[r²SCAN+U] CaVSi2O6 (C2/c), at 300 K: Λ_median of heat-carrying phonons = 24 nm, median group velocity v_g of the heat carriers = 3.7 km s⁻¹, median relaxation time τ of the heat carriers = 5.7 ps